Computed values

HSE06 hybrid DFT gives Ir3FeMn4 (I4/mmm, No. 139) (remark: doubtful) a cell volume V of 234.9 Å³ and a number of formula units Z of 2.
r2SCAN meta-GGA predicts that Cd3Hg (P6_3/mmc, No. 194) has a volume of the unit cell of 178.8 Å³, a number of formula units Z of 2 and a volume per atom of 22.35 Å³.